Simulation summary

orthorhombic BiFe2O8Ta (space group Imm2, no. 44)
functional: r2SCAN+U
total magnetic moment per formula unit: 0.00 μ_B

monoclinic HfS8Ti2V (space group P2/m, no. 10)
functional: PBEsol
remark: another spin order may be lower
total magnetic moment per formula unit: 0.84 μ_B

cubic Co5Ti (space group F-43m, no. 216)
functional: PBEsol
remark: another spin order may be lower
total magnetic moment per formula unit: 6.33 μ_B

monoclinic Li4Ni3O16Sb2Ti3 (space group Cm, no. 8)
functional: r2SCAN+U
total magnetic moment per formula unit: 0.00 μ_B